Calculations on RuMnCr [Imma] with r2SCAN yield a ρλ figure of merit along the worst transport axis of 14.5 ×10⁻¹⁶ Ω m² and a degree of spin polarization of the current of 13 %. With r2SCAN, we obtain for CrMgSc2C [P4/mmm] a ρλ figure of merit along the worst transport axis of 35.2 ×10⁻¹⁶ Ω m² and a degree of spin polarization of the current of -10 %. Calculations on Na4CeIn3S8 [R-3m] with r2SCAN yield a ρλ figure of merit along the worst transport axis of 683 ×10⁻¹⁶ Ω m² and a degree of spin polarization of the current of 14 %. With r2SCAN, we obtain for CuMg2Ca2 [Cmc2_1] a ρλ figure of merit along the worst transport axis of 29.2 ×10⁻¹⁶ Ω m². Calculations on Ir2La3Si4 [C2/m] with r2SCAN yield a ρλ figure of merit along the worst transport axis of 33.9 ×10⁻¹⁶ Ω m². With r²SCAN+rVV10, we obtain for Ba8AsN4 [C2/m] a ρλ figure of merit along the worst transport axis of 487 ×10⁻¹⁶ Ω m² and a degree of spin polarization of the current of -6 %. With r2SCAN, we obtain for Pt3Ni2Ta3 [Immm] a ρλ figure of merit along the worst transport axis of 17.5 ×10⁻¹⁶ Ω m². With r2SCAN, we obtain for Al5AuFe4 [P4/mmm] a ρλ figure of merit along the worst transport axis of 42.1 ×10⁻¹⁶ Ω m².